Simulation summary

When cubic InP(110) grown on trigonal SiO₂(011̄1) is calculated with r2SCAN+rVV10, the separation work is 0.535 J/m², the shortest interatomic distance across the interface is 1.64 Å and the interfacial dipole shift is -0.371 eV.